formula & space group & functional & result \\
\hline
AgCuIn$_{2}$Te$_{4}$ & I-42m & DFT-PBEsol & conventional cell volume (16 atoms) 499.6 Å³ \\
Cr$_{3}$Mg$_{2}$S$_{8}$Y & R-3m & DFT-r2SCAN & unit cell volume (hexagonal axes) 849.2 Å³; number of formula units Z 3 \\
delafossite CoO$_{2}$Pd & - & PET-OMAD-S (machine-learned potential) & unit cell volume (hexagonal axes, Z = 3) 120.8 Å³ \\
BrPW & P-6m2 & PBE+D3(BJ) & unit cell volume (Z = 2) 106.7 Å³; volume per atom 17.78 Å³ \\
La4RhInGe4 & C2/m & DFT-r2SCAN & cell volume (40 atoms) 994.4 Å³; volume per atom 24.86 Å³ \\
Ba$_{3}$CaMg & Cmcm & r2SCAN+SOC & conventional cell volume 1033 Å³; number of atoms in the cell 20 \\
B$_{2}$Cu$_{3}$H$_{3}$O$_{15}$P$_{3}$ & Cc & r2SCAN+U & unit cell volume (104 atoms) 999.4 Å³ \\
SrCu2SiS3Se & P1 & DFT-PBEsol & unit cell volume (8 atoms) 163.7 Å³ \\
BaCu2Sn & R-3m & DFT-HSE06 & volume of the unit cell (hexagonal axes) 304.0 Å³; number of formula units Z 3 \\
CoCu$_{2}$Ni & P3m1 & DFT (LDA) & unit cell volume (Z = 1) 41.64 Å³; volume per atom 10.41 Å³ \\
CSc$_{3}$Sn & Pm-3m & DFT-r2SCAN & unit-cell volume 92.50 Å³; number of formula units Z 1 \\
Cd$_{8}$Mg & I4/mmm & DFT-r2SCAN & unit-cell volume (18 atoms) 386.7 Å³; volume per atom 21.49 Å³ \\
ClO$_{4}$Sb$_{2}$Sm & P4/mmm & DFT-r2SCAN & unit cell volume 128.4 Å³; number of atoms in the cell 8 \\
beta-magnesium chloride & - & PBE+D3(BJ) & cell volume V (3 atoms) 66.21 Å³; volume per atom 22.07 Å³ \\
Ba$_{4}$Ga$_{4}$Pd & P4$_{2}$/nmc & DFT-r2SCAN & cell volume 582.1 Å³; number of atoms in the cell 18 \\
Co$_{8}$Nb$_{2}$TaTi & P3m1 & SevenNet-0 (machine-learned potential) & conventional cell volume (Z = 1) 151.6 Å³ \\